First-principles data

Calculations on Ba2KSbO (No. 123) with HSE06 yield a unit-cell volume (5 atoms) of 153.5 Å³ and a volume per atom of 30.70 Å³.
With r2SCAN, we obtain for AlAg4Ti (No. 65) a unit-cell volume of 198.3 Å³ and a number of formula units Z of 2.
Calculations on Sn2HgMgP4 (No. 82) with vdW-DF3-opt1 yield a unit-cell volume of 404.3 Å³ and a number of formula units Z of 2.
Calculations on La3YSc4S12 (Pm) with r2SCAN yield a unit-cell volume of 449.9 Å³, a number of atoms in the cell of 20 and a volume per atom of 22.49 Å³.